Computed values

| Formula | Symmetry | Functional | Field gradient Vzz (Se) [×10²¹ V/m²] | Field gradient's asymmetry (Se) |
|---|---|---|---|---|
| C1 Nb2 Se2 | R-3m | r2SCAN+rVV10 | -8.61 | 0.00 |